Calculations on Sm on Sr's site in Sr3Ga2O6 (space group I4/mmm) (site 2a at 0 0 0) with hybrid DFT (HSE06) (remark: 4f levels left out) yield a transition level above valence band (+1/0) of 2.83 eV and a transition level below conduction band (+1/0) of 0.02 eV.
Calculations on a Po interstitial in LaHPo (space group #187) with r²SCAN with HSE06 band edges (remark: further charges may be stable) yield a transition level above valence band (+4/+2) of 0.22 eV, a transition level below conduction band (+4/+2) of 2.02 eV, a transition level above valence band (+2/+1) of 0.91 eV, a transition level below conduction band (+2/+1) of 1.33 eV, a transition level above valence band (+1/0) of 1.08 eV and a transition level below conduction band (+1/0) of 1.15 eV.
Calculations on Ti on Ta's site in BaTa2O6 (space group P-31m) with hybrid DFT (HSE06) yield a transition level above valence band (+1/-1) of 1.14 eV, a transition level below conduction band (+1/-1) of 4.80 eV, a transition level above valence band (-1/-2) of 5.10 eV and a transition level below conduction band (-1/-2) of 0.83 eV.
Calculations on the Mo interstitial in B-Ta2O5 with hybrid DFT (HSE06) yield a transition level above valence band (+6/+5) of 1.78 eV, a transition level below conduction band (+6/+5) of 2.92 eV, a transition level above valence band (+3/+2) of 3.40 eV, a transition level below conduction band (+3/+2) of 1.30 eV, a transition level above valence band (+2/+1) of 3.41 eV and a transition level below conduction band (+2/+1) of 1.29 eV.
Calculations on a vacant Y site in YZnAsO (space group #129) with hybrid DFT (HSE06) yield a transition level above valence band (0/-1) of 0.00 eV, a transition level below conduction band (0/-1) of 1.79 eV, a transition level above valence band (-1/-2) of 0.03 eV, a transition level below conduction band (-1/-2) of 1.76 eV, a transition level above valence band (-2/-3) of 0.08 eV and a transition level below conduction band (-2/-3) of 1.72 eV.
With hybrid DFT (HSE06), we obtain for a Ni-on-W substitution in Na3Ag3W2O6F6 (space group #148) a transition level above valence band (-2/-3) of 2.42 eV, a transition level below conduction band (-2/-3) of 1.60 eV, a transition level above valence band (-3/-4) of 3.51 eV and a transition level below conduction band (-3/-4) of 0.51 eV.
With DD-RSH-CAM, we obtain for a Li-on-Zn substitution in magnesium zinc oxide MgZnO2 (space group #26) (remark: further charges may be stable) a transition level above valence band (0/-1) of 2.46 eV and a transition level below conduction band (0/-1) of 3.28 eV.
Calculations on Sn on Bi's site in Bi6WO12 (space group R-3) with r²SCAN+rVV10 with HSE06 band edges yield a transition level above valence band (+1/-1) of 2.14 eV and a transition level below conduction band (+1/-1) of 1.19 eV.
Calculations on Al on Be's site in Be2SnSiAs4 (space group I-4) (site 2c at 0 0.5 0.25) with r²SCAN with HSE06 band edges yield a transition level above valence band (+1/0) of 1.29 eV and a transition level below conduction band (+1/0) of 0.03 eV.
Calculations on B on Ge's site next to a vacancy of Ge in diamond-cubic Ge (space group Fd-3m) with DFT (r2SCAN) yield a transition level above valence band (-1/-2) of 0.27 eV and a transition level above valence band (-2/-3) of 0.48 eV.
With hybrid DFT (HSE06), we obtain for an Al-on-Ga substitution complexed with a vacant Ga site in beta-Ga2O3 (space group #12) (remark: Al_Ga–v_Ga can rearrange into a lower defect) a transition level above valence band (0/-1) of 1.27 eV and a transition level below conduction band (0/-1) of 2.91 eV.
Calculations on a Si antisite on the Hf site in Na2HfSi2O7 (space group #2) with r²SCAN with HSE06 band edges (remark: further charges may be stable) yield a transition level above valence band (+1/0) of 1.42 eV and a transition level below conduction band (+1/0) of 5.06 eV.
With r²SCAN with HSE06 band edges, we obtain for Zr on Lu's site in M-type LuTaO4 (space group C2/c) a transition level above valence band (+1/0) of 4.72 eV and a transition level below conduction band (+1/0) of 1.00 eV.
Calculations on a F-on-S substitution in 2H-WS2 with DD-RSH-CAM yield a transition level above valence band (+1/0) of 0.66 eV, a transition level below conduction band (+1/0) of 0.96 eV, a transition level above valence band (0/-1) of 1.41 eV and a transition level below conduction band (0/-1) of 0.21 eV.
Calculations on an Er-on-Cd substitution in Cu2CdGeTe2Se2 (space group #5) with r²SCAN+rVV10 with HSE06 band edges (remark: 4f levels left out) yield a transition level above valence band (+1/0) of 0.78 eV and a transition level below conduction band (+1/0) of 0.01 eV.
Calculations on the H interstitial in AlSiP3 (space group #62) with r²SCAN with HSE06 band edges yield a transition level above valence band (+1/-1) of 0.72 eV and a transition level below conduction band (+1/-1) of 0.15 eV.
With r²SCAN+rVV10 with HSE06 band edges, we obtain for a Mg-on-Al substitution in indium aluminum arsenide In7AlAs8 (space group #216) a transition level above valence band (0/-1) of 0.04 eV and a transition level below conduction band (0/-1) of 0.66 eV.
With hybrid DFT (HSE06), we obtain for Ac vacancy in Cs2Ac2ZrSe6 (space group C2/m) a transition level above valence band (+3/+1) of 0.67 eV, a transition level below conduction band (+3/+1) of 2.01 eV, a transition level above valence band (+1/-1) of 1.10 eV, a transition level below conduction band (+1/-1) of 1.58 eV, a transition level above valence band (-1/-3) of 1.57 eV and a transition level below conduction band (-1/-3) of 1.11 eV.
With r²SCAN with HSE06 band edges, we obtain for a vacant Se site in zinc gallium aluminum selenide Zn3GaAlSe6 (space group #146) (3a position with (x, y, z) = (0, 0, 0.29)) (remark: further charges may be stable) a transition level above valence band (+2/0) of 1.24 eV, a transition level below conduction band (+2/0) of 1.34 eV, a transition level above valence band (0/-2) of 2.14 eV and a transition level below conduction band (0/-2) of 0.44 eV.
Calculations on a La-on-Hf substitution complexed with a W-on-Hf substitution in hafnium zirconium oxide HfZrO4 (space group #7) (ordered alloy structure) with PBE0 yield a transition level above valence band (+2/+1) of 0.86 eV, a transition level above valence band (+1/0) of 3.62 eV, a transition level above valence band (0/-1) of 4.08 eV and a transition level above valence band (-1/-2) of 5.19 eV.
Calculations on a vacant Ga site in indium gallium sulfide InGaS3 (space group #36) with hybrid DFT (HSE06) yield a transition level above valence band (+3/+1) of 0.81 eV, a transition level below conduction band (+3/+1) of 1.96 eV, a transition level above valence band (+1/-1) of 1.71 eV, a transition level below conduction band (+1/-1) of 1.06 eV, a transition level above valence band (-1/-3) of 1.90 eV and a transition level below conduction band (-1/-3) of 0.87 eV.
Calculations on a Sn-on-Ga substitution in intermetallic RuGa2 (space group #70) with r²SCAN with HSE06 band edges yield a transition level above valence band (+1/0) of 0.58 eV and a transition level below conduction band (+1/0) of 0.01 eV.
Calculations on a P interstitial in CdSnP2 chalcopyrite with r²SCAN+rVV10 with HSE06 band edges yield a transition level above valence band (+1/0) of 0.91 eV, a transition level below conduction band (+1/0) of 0.29 eV, a transition level above valence band (0/-1) of 1.14 eV and a transition level below conduction band (0/-1) of 0.06 eV.
With hybrid DFT (HSE06), we obtain for a vacant Sr site in Ba2SrTeO6 (space group #148) a transition level above valence band (+1/-2) of 1.24 eV and a transition level below conduction band (+1/-2) of 4.04 eV.